| Compound | Space group | Method | Remark | Result |
|---|---|---|---|---|
| NpAg3F8 | I4/mmm | r2SCAN+U | - | L* (CIELAB colour) 28; a* (CIELAB colour) 1; CIELAB yellow-blue coordinate b* -6; CIELAB chroma C* 6 |
| Al2In3P4As | Imm2 | PET-OMAD-S (machine-learned potential) | - | lowest ω_opt(Γ) (< 0 if imaginary) 50.68 cm⁻¹; mean κ_lat (T = 300 K) 19.37 W/(m·K); average κL at room temperature (isotopically pure) 19.41 W/(m·K) |
| SrBr2·2H2O | C2/c | r2SCAN | - | electron effective mass in a direction tilted 6 degrees from the c axis 0.34 m_e; electron mass parallel to the b-axis 0.35 m_e; electron mass in a direction 6° away from the perpendicular to the b–c plane 0.39 m_e |
| CdAt2 | I-42d | HISS | - | calculated band gap 2.8 eV |
| MoWSn2Te8 | P3m1 | LDA | doubtful: it includes the strain energy of another functional's geometry | E_form 0.0 eV per atom |
| niobium arsenide | P6_3/mmc | r2SCAN | - | shortest Nb–As bond length 2.63 Å |
| VNiO4 | C2/m | r2SCAN+U | - | shortest V–O bond length 1.62 Å; shortest Ni–O bond length 1.86 Å |
| MoRhBaKO6 | F-43m | r2SCAN | - | shear modulus 100 GPa; E 252 GPa |
| tetragonal zirconia | - | rSCAN | doubtful | orientationally averaged effective hole mass (harmonic average) 1.532 m_e |
| ScB12(110) (Fm-3m) on a ZrO2(110) (Fm-3m) substrate | - | r2SCAN+rVV10 | this method failed a lab check: work of separation | ideal work of separation (W_sep) 2.73 J/m² |
| BaSrMgS3 | Pnma | r2SCAN+rVV10 | - | mean Ba Bader volume 26.7 Å^3; mean Sr Bader volume 19.3 Å^3; mean Mg Bader volume 6.0 Å^3; mean S Bader volume 34.5 Å^3 |
| Al10Co2Sc | Cmcm | r2SCAN | - | EFG tensor eigenvalue Vzz for Sc 1.25 ×10²¹ V/m²; EFG asymmetry parameter η at the Sc site 0.58; Sc quadrupolar coupling magnitude 6.67 MHz; highest-frequency Sc NQR line 1.38 MHz; EFG tensor eigenvalue Vzz for Co 0.83 ×10²¹ V/m²; EFG asymmetry parameter η at the Co site 0.59 |